Computed values

| Formula | Space group | System | Method | Adsorption energy of atomic hydrogen on a surface anion [eV] |
|---|---|---|---|---|
| TlCaB5O10 | #14 | (1 0 0) face, on: anion | r2SCAN | -1.54 |